DFT results

Within r2SCAN + spin-orbit coupling, electrons in BaHBr (space group P4/nmm) is found to have a Seebeck coefficient at 300 K (doping 1e+18 per cm³) of -414 μV/K, a Seebeck coefficient at 300 K (doping 1e+19 per cm³) of -222 μV/K and a Seebeck coefficient at 300 K (doping 1e+20 per cm³) of -73 μV/K.
the junction between GaAsP (P fraction 0.125) and InGaP (In fraction 0.625) on GaAs(001) was studied in HSE06 + spin-orbit coupling, where its electron barrier from the first layer into the second equals -0.026 eV, its hole barrier from the first layer into the second equals 0.370 eV, its theoretical first layer's gap equals 1.401 eV and its theoretical second layer's gap equals 1.745 eV.
Within r²SCAN, Ta6MnIn intermetallic (space group Pm-3) is found to have an interband ε2 (3 eV) of 14 and an interband ε2 (5 eV) of 11.
Ca2LaAg2Al7 intermetallic (space group R-3m) was studied in r²SCAN, where its quadrupole coupling size (La) equals 37.8 MHz, its highest NQR line (La) equals 8.09 MHz, its field gradient Vzz (Ag) equals -4.20 ×10²¹ V/m² and its field gradient's asymmetry (Ag) equals 0.00.
Within r2SCAN+rVV10, cesium zinc iodide (CsZnI3) (space group Cmc21) is found to have a mean electron mass of 0.41 electron masses.
Within r²SCAN, CsBaCO3F (space group P-6m2) is found to have a static permittivity of 8.1.
a Cu2GeS3(110) slab (space group Cmc21) (11.1 Å thin film) was studied in PBEsol, where its surface electron affinity equals 4.46 eV.
Within r²SCAN, Y4Ti3GeO14 (space group R-3m) is found to have an electron mass (in the ab plane) of 2.4 m_e and an electron mass (along c) of 1.9 m_e.
Within r2SCAN+rVV10, 2H-CrSe2 (600 K) is found to have a median speed (heat carriers along the best direction) of 2.3 km/s and a median lifetime (heat carriers along the best direction) of 15 ps.
manganese iron cobalt silicide (MnFeCoSi) (space group F-43m) was studied in r²SCAN, where its mean on site force constant (Mn) equals 233 N/m, its mean on site force constant (Fe) equals 201 N/m, its mean on site force constant (Co) equals 205 N/m and its mean on site force constant (Si) equals 170 N/m.
Within r²SCAN, rubidium chromium sulfide (RbCrS2) (space group R-3m) is found to have a hole mass (in the ab plane) of 1.8 m_e and a hole mass (along c) of 3.9 m_e.
LaScMgGa intermetallic (space group F-43m) was studied in r²SCAN, where its states at the Fermi level equals 0.69 per eV per atom.
A Sn dopant on a Zn site in zinc telluride (ZnTe) (substituted fraction x = 1/16) was studied in HSE06, where its theoretical widest gap near the Fermi level equals 1.156 eV and its theoretical gap between filled and empty levels equals 1.156 eV. As measured, undoped ZnTe (sphalerite, F-43m) has a band gap of 2.2 eV.
The (010) surface of SrMgAgAl2 (space group Imm2) (4.5 Å film) was studied in r²SCAN, where its mean distance to the nearest neighbour equals 2.767 Å, its distance between the film's outermost nuclei equals 3.916 Å and its shortest distance between two atoms equals 2.579 Å.
TiPN3 (space group P-1) was studied in HSE06, where its theoretical least direct gap equals 2.17 eV and its theoretical band gap with spin-orbit coupling equals 1.64 eV.
Within r²SCAN, pre-perovskite PbTiO3 (space group I4/m) is found to have an electron density of states mass of 1.3 m_e, an effective density of conduction states at 300 K of 3.8e+19 per cm³, a distance to the next conduction band of 0.64 eV, a hole mass of 1.2 m_e, a hole density of states mass of 1.2 m_e and an effective density of valence states at 300 K of 3.5e+19 per cm³.
Within r²SCAN, the (112) surface of calcium yttrium carbide (Ca2YC6) (space group C2/m) is found to have a work function of 2.78 eV.
Within r²SCAN, BaPbLu4O8 (space group Amm2) (-1.5% biaxial strain in the (001) plane) is found to have a lattice constant a of 11.05 Å, a lattice constant b of 3.295 Å, a lattice constant c of 11.13 Å, a density of 9.603 g/cm³, a mean distance to the nearest neighbour of 2.243 Å and a shortest distance from Pb to its first shell of neighbours of 2.405 Å.
vanadium chromium iron silicide (VCrFeSi) (space group F-43m) was studied in r²SCAN, where its unscreened plasma energy of free electrons equals 2.83 eV, its lowest plasmon equals 9.69 eV, its sunlight absorbed by an opaque piece equals 45 %, its daylight through a 10 nm film equals 10 % and its mean interband ε2 from 800 to 2500 nm equals 20.
Within r²SCAN, Sc3RhZn2 (space group Cmmm) is found to have a width of hyperbolic range of 0.00 eV and a mean interband ε2 from 800 to 2500 nm of 27.
Within r²SCAN, ScZn2Ga3 intermetallic (space group Cmmm) is found to have a plasma frequency of 6.51 eV, a rms Fermi velocity of 9.51 ×10⁵ m/s, a resistivity times mean free path of 11.7 ×10⁻¹⁶ Ω m², a lowest plasma frequency of 5.96 eV, a highest plasma frequency of 6.89 eV and a resistivity times mean free path along best axis of 10.7 ×10⁻¹⁶ Ω m².
The (010) surface of titanium tantalum niobium carbide (Ti2Ta2NbC5) (space group C2/m) was studied in r²SCAN, where its surface energy equals 1.73 J/m².
Na3NiPd2O6 (space group C2/m) was studied in r2SCAN+U, where its volume equals 10.9 Å³ per atom.
Electrons in Be2(BO3)F (space group R-3c) was studied in r2SCAN + spin-orbit coupling, where its Seebeck coefficient at 600 K (doping 1e+18 per cm³) equals -522 μV/K, its Seebeck coefficient at 600 K (doping 1e+19 per cm³) equals -326 μV/K and its Seebeck coefficient at 600 K (doping 1e+20 per cm³) equals -145 μV/K.